Simulation summary

[r2SCAN+rVV10] Zn2PdCl6 [C2/c]: VB1–VB2 splitting = 0.00 eV
[r²SCAN] RbCuH2 [Fddd]: VB1–VB2 splitting = 0.03 eV
[r2SCAN+rVV10] C2H6O6Zn [P21/c]: VB1–VB2 splitting = 0.12 eV
[r2SCAN+U] Ca3CoScO6 [R-3c]: VB1–VB2 splitting = 0.21 eV